First-principles data

According to DFT (r2SCAN), ZrTiO4 (zirconium titanate) (P21, No. 4) has a volume of the conventional unit cell (12 atoms) of 128.7 Å³.